Calculated properties

Within r²SCAN, BaGa2Al2 [I4/mmm] is found to have a PDOS(E_F) of barium 5d orbitals per eV per atom of Ba of 0.21, a PDOS(E_F) of gallium 4s orbitals per eV per atom of Ga of 0.072, a PDOS(E_F) of gallium 4p orbitals per eV per atom of Ga of 0.26 and a PDOS(E_F) of aluminum 3p orbitals per eV per atom of Al of 0.24.